Calculated properties

Calculations on SrYAgSn (F-43m) with r2SCAN yield an interband contribution to ε2 at 3 eV of 12 and an interband contribution to ε2 at 5 eV of 6.2.
With r2SCAN, we obtain for NH4CaCl3 (Pmc21) a 44 component of the elastic stiffness tensor in Voigt notation of 18.5 GPa, a 55 component of the elastic stiffness tensor in Voigt notation of 11.5 GPa and a 66 component of the elastic stiffness tensor in Voigt notation of 11.2 GPa.
With r2SCAN, we obtain for La6Zn2In (Immm) a density of states at the Fermi energy of 1.15 per eV per atom.
Calculations on Ba2SrWO6 (I4/m) with r2SCAN yield a number of 5p electrons per barium atom in filled states of 5.9, a DOS-weighted average of E − E_VBM over occupied Ba 5p states of -10.76 eV, a number of 5d electrons per tungsten atom in filled states of 3.0, a DOS-weighted average of E − E_VBM over occupied W 5d states of -3.68 eV, a number of 2p electrons per oxygen atom in filled states of 5.1 and a DOS-weighted average of E − E_VBM over occupied O 2p states of -1.65 eV.
Calculations on tetragonal Cd2SnSiP4 (No. 82) with r2SCAN yield a volume of 23.3 Å³/atom.
Calculations on amorphous AlCaOxNy (Al:Ca = 80:20, O:N = 59:41) with r2SCAN+rVV10 (remark: a learned potential made the glass) yield a specific heat capacity in the harmonic approximation at 500 K of 0.963 J g⁻¹ K⁻¹ and a specific heat capacity in the harmonic approximation at 600 K of 1.01 J g⁻¹ K⁻¹.
Calculations on monoclinic La2YFe3Si6 (No. 12) (+1.12% shear, axes [100] and [010]) with r2SCAN yield a softest optical mode frequency at q = 0 (negative if unstable) of 103.3 cm^-1.
With r2SCAN, we obtain for Na2CdTiO4 (I-4) an electron effective mass of 0.66 m0.
With r2SCAN, we obtain for orthorhombic Ni5Al3Ge2 (No. 63) an abs. cross section per particle volume (small sphere in water, 400–700 nm) of 18 μm²/μm³ and an abs. cross section per particle volume (small sphere in water, 700–1350 nm) of 6.6 μm²/μm³.
Calculations on rhombohedral HgMg4Te5 (No. 160) with r2SCAN+rVV10 yield a directionally averaged hole effective mass (harmonic mean) of 0.259 m0.
Calculations on monoclinic C14H16ClNO2 (No. 4) with r2SCAN+rVV10 yield an electron effective mass of 13.00 m0.
Calculations on cubic La2CuZn (No. 225) with r2SCAN yield a 450 nm reflectance of 56 %, a 550 nm reflectance of 57 %, a 633 nm reflectance of 55 % and a 650 nm reflectance of 54 %.
With r2SCAN, we obtain for monoclinic K2ZrSi2O7 (No. 14) an average partial charge on potassium by Bader partitioning of 0.87 e, an average partial charge on zirconium by Bader partitioning of 2.78 e, an average partial charge on silicon by Bader partitioning of 3.32 e and an average partial charge on oxygen by Bader partitioning of -1.59 e.
With r2SCAN+rVV10 with HSE06 band edges, we obtain for Sn on Ga's site in In2GaF5 (C2/c) a number of unpaired electrons (q = +1) of 0.00, a number of unpaired electrons (q = 0) of 1 and a number of unpaired electrons (q = -1) of 0.00.
With r2SCAN, we obtain for monoclinic UO2(HSO4)2 (No. 14) a number of 6d electrons per uranium atom in filled states of 1.7, a DOS-weighted average of E − E_VBM over occupied U 6d states of -3.37 eV, a number of 5f electrons per uranium atom in filled states of 2.6, a DOS-weighted average of E − E_VBM over occupied U 5f states of -1.29 eV, a number of 1s electrons per hydrogen atom in filled states of 0.4 and a DOS-weighted average of E − E_VBM over occupied H 1s states of -8.43 eV.
With r2SCAN, we obtain for orthorhombic Cs8NaYZr3As8 (No. 16) a calculated density of 4.13 g/cm^3, an energy above the convex hull of competing phases of 43 meV atom⁻¹ and a cohesive energy per atom of 3.29 eV/atom.